| Compound | Space group | System | Method | E_surf [J/m²] |
|---|---|---|---|---|
| Cs2MnF2Cl4(100) surface | I4/mmm | 6.9 Å thick film | DFT-PBEsol | 0.09 |